First-principles data

Q: What does r2SCAN meta-GGA give for MgAg4Sn (Cmmm)?
A: The hyperbolic window width is 0.00 eV and the ⟨ε_2^inter⟩ (800–2500 nm) is 24.

Task: estimate the r2SCAN meta-GGA result for Ag6CaSc5 (Immm).
Answer: hyperbolic window width 0.00 eV and ⟨ε_2^inter⟩ (800–2500 nm) 16